Simulation summary

1. LaGaO₃ (space group No. 74): r2SCAN unit cell volume 235.8 Å³, number of formula units Z 4
2. Cs₂In₂As₂O (space group No. 12): LDA unit cell volume 388.6 Å³, number of atoms in the cell 14, volume per atom 27.75 Å³
3. V₂PdPt (space group No. 65): r2SCAN unit cell volume (Z = 2) 113.7 Å³
4. Au6GeSO8 (space group I41/amd): r2SCAN unit cell volume 899.8 Å³, number of atoms in the cell 64
5. LiFeF₄ (space group No. 65): HSE06 unit cell volume 133.0 Å³, number of atoms in the cell 12
6. Pb₃Zr₂S₇ (space group No. 139): PET-OMAD-S (machine-learned potential) unit cell volume 586.1 Å³, number of atoms in the cell 24
7. TaMoPd2 (space group Cmmm): PBEsol unit cell volume (8 atoms) 121.8 Å³
8. CeRuSn (space group C2/m): SevenNet-l3i5 (machine-learned potential) unit cell volume 276.2 Å³, number of atoms in the cell 12
9. Zr₂Pt₂GaBi (space group No. 122): PBEsol unit cell volume 502.4 Å³, number of atoms in the cell 24
10. orthorhombic CrB: revPBE unit cell volume 67.68 Å³, number of atoms in the cell 8, volume per atom 8.460 Å³
11. β-Si₃N₄ (space group No. 176): r2SCAN unit cell volume (Z = 2) 145.5 Å³
12. CaPd₂Ga₃ (space group No. 191): PET-MAD-S 1.6 (machine-learned potential) unit cell volume (Z = 1) 106.8 Å³
13. MgNbCo₂ (space group No. 123): PBEsol unit cell volume (Z = 1) 55.65 Å³, volume per atom 13.91 Å³
14. HfCuIn (space group No. 186): SevenNet-l3i5 (machine-learned potential) (remark: doubtful: it relaxed to a cell whose proportions differ from the given one's by over 8%) unit cell volume 111.6 Å³, number of formula units Z 2
15. HfTi₂O₆ (space group No. 29): r2SCAN unit cell volume 383.4 Å³, number of formula units Z 4
16. NbSe₂ (space group No. 166): LDA unit cell volume (hexagonal axes) 186.8 Å³, number of formula units Z 3
17. PbHgSTe (space group P3m1): PET-OMat-S (machine-learned potential) unit cell volume (Z = 1) 143.4 Å³, volume per atom 35.85 Å³
18. WOSe₃ (space group No. 15): r2SCAN+rVV10 unit cell volume (Z = 8) 1002 Å³
19. YSeF (space group No. 62): HISS unit cell volume 263.4 Å³, number of atoms in the cell 12
20. alpha-Co₂Si: PBEsol unit cell volume (12 atoms) 123.0 Å³, volume per atom 10.25 Å³
21. α-MoCl₃: r2SCAN+rVV10 unit cell volume (16 atoms) 370.6 Å³
22. RbCuMnS2 (space group I-4m2): r2SCAN unit cell volume 214.4 Å³, number of formula units Z 2, volume per atom 21.44 Å³
23. MoWSe6 (space group C2/m): HSE06 unit cell volume 688.3 Å³, number of formula units Z 4
24. Hg₃Mg₃SeTe₅ (space group No. 156): PET-OMat-S (machine-learned potential) unit cell volume (12 atoms) 412.9 Å³
25. Mo2CSi (space group P63/mmc): mBEEF unit cell volume (Z = 2) 100.8 Å³
26. Fe₄O₅ (space group No. 63): HSEsol unit cell volume 344.5 Å³, number of atoms in the cell 36, volume per atom 9.570 Å³
27. HfPdCu (space group No. 107): r2SCAN unit cell volume 95.42 Å³, number of formula units Z 2, volume per atom 15.90 Å³
28. Ni₂TiO₄ (space group No. 65): r2SCAN+U unit cell volume 147.3 Å³, number of atoms in the cell 14
29. Pr4O4Se3 (space group Amm2): r2SCAN unit cell volume (22 atoms) 454.3 Å³
30. Pd2MnSn (space group Fm-3m): r2SCAN+rVV10 unit cell volume (16 atoms) 257.4 Å³
31. ZrNi₂As₂ (space group No. 139): r2SCAN unit cell volume (10 atoms) 149.9 Å³
32. Ga₂V₄O₉ (space group No. 15): r2SCAN+U unit cell volume (Z = 4) 601.2 Å³